r2SCAN+rVV10 gives Tl4TeSe2 (Cmcm) a CIE 1976 lightness of 64, a CIELAB red-green coordinate a* of 2, a color parameter b* of -3 and a C*<sub>ab</sub> of 3.